First-principles data

Q: What does r2SCAN+rVV10 give for Pt (111) deposited on orthorhombic perovskite-structured NaTaO3 (120) (remark: this method failed a lab check: a work of adhesion's change between two substrates)?
A: The work of separation is 0.88 J/m², the work of adhesion (at most twice the metal's surface energy) is 0.88 J/m² and the contact angle is 125 degrees.